Calculated properties

LaScCu2Si2 (space group P-3m1), (01-13) surface / DFT-r2SCAN / work function Φ: 3.32 eV
tetragonal ordered Mg0.5Hg0.5SnP2 (space group #82), Mg_{Hg}, in the growth environment that most promotes this defect / r²SCAN+rVV10 with HSE06 band edges (remark: Its formation energy is below zero at every Fermi level, so either the crystal takes up this defect in bulk, or a competing phase that would limit it isn't listed) / defect formation energy of the 0 charge state for EF at the valence band edge: -0.38 eV
trigonal Ag2 Mg1 Pt3 (space group #164) / DFT-PBEsol / min. optical phonon freq. at Γ (imag. as negative): 65.53 1/cm
monoclinic Ba2 O9 V3 (space group #4) / r²SCAN+U / formation energy from the elements: -2.85 eV/atom
LaY2Te3 (space group Immm) / r²SCAN+rVV10 / σ_abs/V for a small spherical nanoparticle in water at λ = 400–700 nm: 25 μm²/μm³ / σ_abs/V for a small spherical nanoparticle in water at λ = 700–1350 nm: 18 μm²/μm³
trigonal Al4 Hf2 Os1 Ru5 (space group #164) / DFT-r2SCAN / formation energy from the elements: -0.72 eV/atom
tetragonal Au2 Ba1 Sr2 (space group #127) / DFT-r2SCAN / electronic density of states N(EF) with SO coupling: 0.60 per eV per atom
MnMoN2 (space group P63/mmc) / DFT-r2SCAN (remark: not the ground state) / formation energy from the elements: -0.61 eV/atom